Calculated properties

When WS3 (Pm-3m) is calculated with rev-vdW-DF2, the volume of the unit cell (Z = 1) is 101.6 Å³ and the volume per atom is 25.40 Å³.
When Ba2RuTaO6 (Fm-3m, cubic) is calculated with PET-OMat-S (machine-learned potential), the unit cell volume (40 atoms) is 546.8 Å³ and the volume per atom is 13.67 Å³.
We ran r2SCAN meta-GGA on zinc-blende CoSe and found that its volume of the conventional unit cell (Z = 4) is 168.2 Å³ and its volume per atom is 21.03 Å³.
When Sc2Fe3Os (P6_3/mmc, hexagonal) is calculated with r2SCAN meta-GGA, the unit-cell volume is 181.1 Å³, the number of atoms in the cell is 12 and the volume per atom is 15.09 Å³.
We ran DFT (PBEsol) on CaB2S4 (Cccm, orthorhombic) and found that its unit cell volume (Z = 4) is 486.7 Å³.
We ran r2SCAN+SOC on NaCl-type GaP and found that its cell volume is 134.1 Å³, its number of formula units Z is 4 and its volume per atom is 16.76 Å³.
We ran DFT (PBEsol) on ordered Zr0.5Ti0.5Si (P2_1/m, monoclinic) and found that its conventional cell volume (8 atoms) is 127.9 Å³.
When CaAg2In (Fm-3m, cubic) is calculated with r2SCAN+SOC, the unit cell volume is 343.0 Å³ and the number of formula units Z is 4.
When ordered MgTe0.25Se0.75 (Pm-3m, cubic) is calculated with r2SCAN meta-GGA, the cell volume (8 atoms) is 175.7 Å³.
We ran DFT (PBEsol) on Hf4MoGe3 (I4/mcm, tetragonal) and found that its unit cell volume is 560.6 Å³, its number of formula units Z is 4 and its volume per atom is 17.52 Å³.
We ran r2SCAN+rVV10 on PbSnTa2S4 (R3m, rhombohedral) and found that its unit-cell volume (hexagonal axes, 24 atoms) is 514.1 Å³.
When HfCo6Si6 (P6/mmm) is calculated with r2SCAN meta-GGA, the unit-cell volume (13 atoms) is 152.1 Å³.